First-principles data

1. Hg2FeWO6 (C2/m): r²SCAN+U unit-cell volume (40 atoms) 698.4 Å³
2. GaMgPd2 (Fm-3m): DFT-PBEsol unit-cell volume (16 atoms) 235.3 Å³, volume per atom 14.71 Å³
3. Ba6AuI3Br2 (C2/m): r²SCAN+rVV10 unit-cell volume (Z = 2) 948.7 Å³
4. Li4O3 (R-3m): DFT-r2SCAN unit-cell volume (hexagonal axes, 21 atoms) 180.0 Å³
5. Nb2SSe3 (P-6m2): PBE+D3(BJ) unit-cell volume 247.7 Å³, number of formula units Z 2, volume per atom 20.64 Å³
6. Br2CaCu2Te (C2/m): HSEsol unit-cell volume (Z = 4) 642.2 Å³
7. O6PbSW (P3): DFT-PBEsol unit-cell volume (9 atoms) 131.2 Å³
8. F6TeZn (R-3): DFT-r2SCAN unit-cell volume (hexagonal axes, Z = 3) 344.6 Å³
9. scheelite SrWO4 (I41/a): MACE-MPA-0 (machine-learned potential) unit-cell volume 370.6 Å³, number of atoms in the cell 24, volume per atom 15.44 Å³
10. tungsten(VI) oxide (WO3) (Pm-3m): AM05 unit-cell volume 55.24 Å³, number of formula units Z 1
11. Al4CuPt (P4/mmm): DFT-r2SCAN unit-cell volume (6 atoms) 98.94 Å³, volume per atom 16.49 Å³
12. Al2W5 (R-3m): r²SCAN+D3(BJ)-ATM+SOC unit-cell volume (hexagonal axes) 324.3 Å³, number of atoms in the cell 21